formula	space group	functional	bulk modulus [GPa]	measured
Ag2CuSn	P4/mmm	r2SCAN	98	-
V2Si2O7	P-1	r2SCAN	176	-
TaFeRh6	P4/mmm	r2SCAN	265	-
CaMgZn4Al4Ge4	P-3m1	r2SCAN	64	-
Ta2CO	P3m1	HSE06	225	-
Nb2Cr3Ga	R-3m	r2SCAN	221	-
BiNiSe	P213	r2SCAN	90	-
K3Cu(CN)4	R3c	r2SCAN	18	-
RuCoPt2Al6	P3m1	r2SCAN	162	-
Sr3MgMn2O7	Pmm2	r²SCAN+U	122	-
MgHfIr2	Fm-3m	r2SCAN	203	-
FeRh2Se4	Cm	r2SCAN	92	-
Al3O4F	Cc	r2SCAN	204	-
CuInTeS	I212121	r²SCAN+rVV10	62	-
Mo4Al3	Fmmm	MACE-MPA-0 (machine-learned potential)	210	-
Ca2FeAl2Si4BO16	P-1	r²SCAN+U	127	-
Ba4MgIn3	P4/mmm	r2SCAN	21	-
KCl	-	revPBE	13	bulk modulus = 17.4 GPa (ultrasonic)
TiSn7O16	Immm	r2SCAN	210	-
In3GaBi4	P-43m	r²SCAN+rVV10	23	-
Ti4Au4AlTl3	P-43m	PBEsol	117	-
TiTa2Mn	P4/mmm	r2SCAN	191	-
Ba3Pt2ZnSi3	P-62m	r2SCAN	61	-
WBeC	Pnma	r2SCAN	291	-
Cu2HgBr2ClI	P1	PET-OMAD-S (machine-learned potential)	19	-
Hf6N5	C2/m	r²SCAN+rVV10	255	-
Ag2HgGeSe2S2	C2	r2SCAN	48	-
In3Ga3As4Sb2	P3m1	PET-MAD-S 1.6 (machine-learned potential)	54	-
BiAsTe3	C2/m	r²SCAN+U+rVV10	26	-
Ca2PtSi2	C2/m	r2SCAN	75	-
SrZn2AlSn	I4mm	r2SCAN	55	-
TiRhAu2	P4/nmm	r2SCAN	176	-